DFT results

Compound, Space group, Method, Remark, Net moment per formula unit [μB]
Mn2NiAuAs2, R3m, DFT (PBE), another spin order may be lower, 8.98
Sc2S3-type Lu2Se3, -, DFT (PBEsol), -, 0.00
LaCdSn, P63/mmc, DFT (PBE), -, 0.00
Rb3CrN3, P-1, r2SCAN meta-GGA, -, 0.00
CoRu, R-3m, DFT (PBEsol), not the ground state; doubtful, 0.58
VIr2, P-3m1, r2SCAN meta-GGA, the magnetic order is undecided, 0.13
Li9ZnFe10Se12S8, I-4, r2SCAN+rVV10, -, 0.90
K2Np3O8(TeO3)2, P-1, r2SCAN+U, -, 1.00
jacobsite (MnFe2O4), -, rVV10, -, 5.00
CuMg2AlSe4, I-42m, r2SCAN meta-GGA, -, 0.00
Ca4Nb6O19, I23, r2SCAN+rVV10, -, 0.00
HfCo3B, Pm-3m, r2SCAN meta-GGA, -, 0.00
D03 TaW3, -, DFT (PBE), -, 0.00
BaBe2As2, I4/mcm, r2SCAN meta-GGA, -, 0.00
Zn2ScSbO6, R3, r2SCANh, -, 0.00
BaCeMn2O6, P4/mmm, DFT (PBEsol), another spin order may be lower, 7.77
spinel MgNi2O4, -, r2SCAN meta-GGA, -, 2.00
La2FeAlO6, P4/mmm, DFT-LDA, another spin order may be lower, 2.32
Sm3AsS3, R3c, r2SCAN+rVV10, 4f moments left out, 0.00
FeTe, Cmme, r2SCAN+rVV10, -, 0.00
Ca3LaPd4, P4/mmm, r2SCAN meta-GGA, -, 0.00
Pd5Cu4Be9, P4/mmm, r2SCAN meta-GGA, -, 0.00
NdRu2O5, Cmcm, r2SCAN meta-GGA, 4f moments left out; the magnetic order is undecided, 3.00
GaAl3Sb4, P-43m, r2SCAN+rVV10, -, 0.00